First-principles data

When strontium copper oxide (Sr2Cu3O5) [Immm] is calculated with r2SCAN, the largest spin moment within a sphere is 0.52 μB.
When the Co-Ir-Pt compound CoIrPt6 [I4/mmm] is calculated with r2SCAN, the elastic constant (C11) is 382 GPa, the elastic constant (C12) is 231 GPa, the elastic constant (C13) is 212 GPa, the elastic constant (C33) is 365 GPa, the elastic constant (C44) is 108 GPa and the elastic constant (C66) is 142 GPa.